At the MS2 level, rock-salt ScSe shows a volume of the unit cell (Z = 4) of 161.9 Å³ and a volume per atom of 20.24 Å³. At the DFT-HSE06 level, La2NiPdZn in Cm shows a unit cell volume (Z = 2) of 219.4 Å³. At the DFT-PBEsol level, weberite-type La3TaO7 in Cmcm shows a cell volume of 645.3 Å³ and a number of formula units Z of 4. At the PET-MAD-S 1.6 (machine-learned potential) level, Sr₅PbS₆ in P3̄1m shows a conventional cell volume (Z = 1) of 332.0 Å³.